At the r2SCAN+rVV10 level, AsTe [I4/mmm] shows a number of electrons in occupied 5p states per Te atom of 3.9 and an occupied Te 5p band center relative to the Fermi level of -3.57 eV. At the r2SCAN+rVV10 level, a FeP2(010)/LaRhO3(110) junction shows a work per unit area to separate the interface into two free surfaces of 1.84 J m-2, a minimum interfacial distance of 1.56 angstrom and a potential step due to the interface dipole of 1.62 eV. According to r2SCAN+rVV10 shifted to the HSE06 gap, TlLaSiS4 [#4] has an optical absorption edge at 1 μm⁻¹ (direct transitions only) of 3.70 eV, a calculated absorption onset energy minus bandgap of 0.27 eV, an optical absorption edge at 10 μm⁻¹ (direct transitions only) of 4.18 eV, a direct absorption coefficient at 589 nm of 0.00 per μm and an ideal solar cell efficiency η (thickness L = 0.5 μm, direct absorption) of 0.7 %. At the r²SCAN level, OsCu63 [#225] shows a shear modulus of 58 GPa and a Young's modulus of 155 GPa. At the r2SCAN+rVV10 and HSE06 level, C2H7GdO8S [#2] shows a high-frequency dielectric constant of 2.64, a lattice contribution to the permittivity ε_latt of 3.58, a n of 1.62, a refractive index anisotropy (Δn) of 0.070, a normal-incidence reflectivity from ε_∞ of 0.057 and an electronic polarizability of 14.5 Å³ per formula unit. At the r²SCAN level, Eu2H2BrCl [P4mm] shows an electric field gradient V_zz at H of -0.027 ×10²¹ V/m², a hydrogen electric field gradient (EFG) asymmetry parameter of 0.96, a magnitude of e²qQ/h at the H site of 0.0019 MHz, a highest H NQR frequency of 0.0019 MHz, an electric field gradient V_zz at Br of -0.58 ×10²¹ V/m² and a bromine electric field gradient (EFG) asymmetry parameter of 0.00. At the HSE level, Tl2HgSnBr4 [C2/m] shows a calculated E_g^dir of 2.18 eV, a calculated band gap with SOC of 1.91 eV and a calculated smallest same-k valence-to-conduction gap with SOC of 2.02 eV. At the r²SCAN level, La3Ga5SiO14 [P3] shows an electron DOS effective mass of 0.44 m_e, an effective density of states in the conduction band at room temperature of 7.4e+18 cm⁻³, an energy offset of the second conduction band from the first of 0.80 eV, a m_h* of 6.4 m_e, a hole density-of-states effective mass of 13 m_e and a valence band effective density of states N_v at room temperature of 1.2e+21 cm⁻³.